EAM (force field) predicts that A15 Zr₃Au (#223) has a cell volume (Z = 2) of 183.9 Å³.

DFT-PBEsol predicts that Zr2AgIn (Pmm2) has a volume of the unit cell (Z = 1) of 81.08 Å³.

vdW-DF3-opt2 predicts that rhombohedral Bi₂Sb₂S₃ (#166) has a cell volume V (hexagonal axes) of 574.1 Å³ and a number of atoms in the cell of 21.

r²SCAN+rVV10 gives tetragonal Na₅Mg₁₀In₄GaTe₂₀ (#82) a volume of the unit cell (80 atoms) of 2798 Å³.

HSEsol gives monoclinic Zr₄SeS (#12) a cell volume of 490.1 Å³ and a number of formula units Z of 4.

OFR2 predicts that cubic SrCd₃O₄ (#221) has a cell volume (Z = 1) of 111.9 Å³.

optB86b-vdW predicts that monoclinic erbium trichloride (ErCl₃) (#12) has a unit-cell volume of 465.0 Å³ and a number of formula units Z of 4.

DFT-r2SCAN predicts that SnCd4S2Te3 (R3m) has a cell volume V (hexagonal axes) of 973.2 Å³, a number of formula units Z of 3 and a volume per atom of 32.44 Å³.